First-principles data

When Ca3PCl3 perovskite is calculated with GGA-PBEsol, the formation energy from the elements is -2.06 eV per atom. We ran r²SCAN+SOC on Ca6Mg3CdAl2 in I4mm and found that its formation energy from the elements is -0.17 eV per atom. When Nb5Tl2Te2 in P4/mmm is calculated with r²SCAN+rVV10, the formation energy from the elements is -0.19 eV per atom. When Sc2S in P63mc is calculated with r²SCAN, the formation energy from the elements is -1.38 eV per atom. When Lu5Ga3 in P63/mcm is calculated with r²SCAN, the formation energy from the elements is -0.55 eV per atom. When BaSrSe2O6 in R-3 is calculated with r²SCAN, the formation energy from the elements is -1.97 eV per atom. When NaSrBe2Ni6ScAl13O36 in Pm is calculated with r²SCAN, the formation energy from the elements is -2.57 eV per atom. We ran r²SCAN on Ti4V4Fe15Si9 in R3m and found that its formation energy from the elements is -0.42 eV per atom.